1. SnGeSi₄ [C222₁, orthorhombic]: PET-OMAD-S (machine-learned potential) volume of the unit cell (Z = 4) 539.6 Å³, volume per atom 22.48 Å³
2. VWB [Pnma, orthorhombic]: r2SCAN cell volume V (Z = 4) 134.5 Å³
3. V2OF8 [Cc]: r²SCAN+U+rVV10 conventional cell volume 531.5 Å³, number of atoms in the cell 44
4. C15 ErAl₂: SevenNet-0 (machine-learned potential) unit-cell volume (24 atoms) 477.5 Å³
5. Cs₂TiIBr₄Cl [I4mm, tetragonal]: r2SCAN cell volume V 656.8 Å³, number of formula units Z 2
6. 1T-HfS₂: vdW-DF3-opt2 conventional cell volume (3 atoms) 65.60 Å³, volume per atom 21.87 Å³
7. Ni₈In₂Se [P4/mmm, tetragonal]: r2SCAN unit-cell volume 140.9 Å³, number of formula units Z 1
8. Ir₃Ag₂Cu₂ [I4mm, tetragonal]: PBEsol unit cell volume 197.2 Å³, number of formula units Z 2
9. TaCo2Ni [R-3m]: EAM (force field) unit-cell volume (hexagonal axes) 437.4 Å³, number of atoms in the cell 36
10. NaGe₁₀MoTe₈Se₄ [P3m1, trigonal]: HSEsol volume of the conventional unit cell (24 atoms) 598.8 Å³
11. TaNb₃AsP₃ [Cm, monoclinic]: PBEsol cell volume V 254.8 Å³, number of formula units Z 2, volume per atom 15.92 Å³
12. Cs2Fe4Se3S [Amm2]: SevenNet-l3i5 (machine-learned potential) unit-cell volume (20 atoms) 424.7 Å³, volume per atom 21.24 Å³
13. Al₃BS₂ [P6₃/mmc, hexagonal]: HSE06 unit cell volume 235.4 Å³, number of atoms in the cell 12
14. CaZn₅ [P6/mmm, hexagonal]: CHGNet 0.3.0 (machine-learned potential) cell volume 107.3 Å³, number of formula units Z 1
15. Ca2RuNiGe2 [P-4m2]: AM05 conventional cell volume (6 atoms) 115.6 Å³
16. In₃AlGa₂N₆ [P31m, trigonal]: MACE-MPA-0 (machine-learned potential) unit-cell volume 163.1 Å³, number of formula units Z 1